Computed values

* Y3ZnHgIn [I4/mmm]: HSE12s volume per atom 25 Å^3/atom
* a-HfO2, C-for-O substitution (CO): DFT-HSE06 (remark: this method missed its lab check; a learned potential made the glass; only 2 of 6 sites gave a value) σ of the vertical level E − E_V over sites, q = 0 → -1 1.66 eV